## o-hafnium oxide in Pca2_1, vacancy-Y pair (V_O–Y_Hf)
HSE06 results
binding energy E_b (E_F at midgap, energy released on pairing): 0.74 eV
binding energy E_b (neutral defects, energy released on pairing): 3.88 eV